First-principles data

According to optPBE-vdW, niobium diarsenide [C2/m] has a lowest optical phonon at the zone centre (negative if imaginary) of 125.5 cm⁻¹. According to HSE06 + SOC, conduction electrons in Al3LaO7Sr [Cmm2] has a highest power factor over relaxation time (300 K) of 2.8 ×10¹⁰ W/(m K² s), a highest power factor over relaxation time (600 K) of 8.7 ×10¹⁰ W/(m K² s) and a highest power factor over relaxation time (900 K) of 16 ×10¹⁰ W/(m K² s). At the r2SCAN level, Ba2Ge2NRu2 [C2/m] shows a states at the Fermi level per eV per atom of its element (Ba 5d) of 0.32, a states at the Fermi level per eV per atom of its element (Ru 4d) of 0.59, a states at the Fermi level per eV per atom of its element (Ge 4s) of 0.014, a states at the Fermi level per eV per atom of its element (Ge 4p) of 0.26 and a states at the Fermi level per eV per atom of its element (N 2p) of 0.21. At the HSE06 with r2SCAN's spin-orbit shift level, MgCl2 on WSTe shows a calculated lower sheet's gap of 1.65 eV and a calculated upper sheet's gap of 7.44 eV. At the PBEsol level, BaSb2Al2O7 [R32] (+2.4% uniaxial strain along [11-20]) shows a static dielectric constant of 9. According to r2SCAN, Mg2SeTe [P4/mmm] has a hole mass (in the ab plane) of 0.64 m_e and a hole mass (along c) of 0.80 m_e. According to r2SCAN, Al2Au4Ca3 [C2/m] has an elastic constant (C44) of 24.5 GPa, an elastic constant (C55) of 27.8 GPa, an elastic constant (C66) of 28.8 GPa, an elastic constant (C15) of -6.2 GPa, an elastic constant (C25) of -9.2 GPa and an elastic constant (C35) of -12.9 GPa. According to r2SCAN, Y6GeC2Se3 [C2/m] has a wavelength (dip in reflectance) of 450 nm and a reflectance (dip in reflectance) of 28 %. At the r2SCAN+rVV10 level, BaLaMnTe4 [P21/m] shows an electron density of states mass of 2.3 m_e, an effective density of conduction states at 300 K of 8.7e+19 per cm³, a distance to the next conduction band of its spin of 0.00 eV, a hole mass of 0.13 m_e, a hole density of states mass of 2.2 m_e and an effective density of valence states at 300 K of 8.2e+19 per cm³. According to r2SCAN, CCo17Y2 [C2/m] has a site moments (Y) of -0.13 μB and a site moments (C) of 0.04 μB. At the r2SCAN level, Am2Ba3CaO9 [P-3m1] shows a formation energy of -3.0 eV per atom. At the r2SCAN level, IrNbTi2 [P42/mmc] shows a unscreened plasma energy of free electrons of 4.05 eV, a least unscreened plasma energy over polarisations of 3.65 eV, a lowest plasmon of 13.48 eV, a plasmonic quality −ε1/ε2 at 633 nm of 0.16, a sunlight absorbed by an opaque piece of 36 % and a daylight through a 10 nm film of 15 %. According to r2SCAN, harmonic, Co2NPV3 [P4/mmm] has a top of the phonon spectrum by r2SCAN of 639 cm⁻¹, a lowest phonon among the waves that double the cell (negative if imaginary) by r2SCAN of 54 cm⁻¹, a ratio of the lowest phonon gap's upper edge to its lower (1 if there is no gap) by r2SCAN of 1.52 and a harmonic heat capacity per volume at 298 K by r2SCAN of 3.2 MJ/(m³·K). At the r2SCAN+rVV10 level, Bi2OS2 [P4/nmm] shows a lattice thermal conductivity along a at 300 K by the Boltzmann equation in r2SCAN of 3.89 W/(m K), a lattice thermal conductivity along b at 300 K by the Boltzmann equation in r2SCAN of 3.89 W/(m K), a lattice thermal conductivity along c at 300 K by the Boltzmann equation in r2SCAN of 0.94 W/(m K), a free path beyond which half of the heat is carried at 300 K by the Boltzmann equation in r2SCAN of 9.6 nm, a mean lattice thermal conductivity with one isotope of each element at 300 K by the Boltzmann equation in r2SCAN of 2.91 W/(m K) and a share of the heat-carrying phonons' scattering that is by four-phonon collisions at 300 K by the Boltzmann equation in r2SCAN of 9.6 %. According to HSE06 + SOC, conduction electrons in NiRuSn2Ta2 [I-42d] has a highest power factor over relaxation time (300 K) of 6.1 ×10¹⁰ W/(m K² s), a highest power factor over relaxation time (600 K) of 17 ×10¹⁰ W/(m K² s) and a highest power factor over relaxation time (900 K) of 31 ×10¹⁰ W/(m K² s). At the r2SCAN level, MgO2Zn [Pna21] (at 300 kelvin) shows a lattice thermal conductivity within one 100 nm grain (a) of 10 W/(m K), a lattice thermal conductivity within one 100 nm grain (b) of 10 W/(m K) and a lattice thermal conductivity within one 100 nm grain (c) of 14 W/(m K).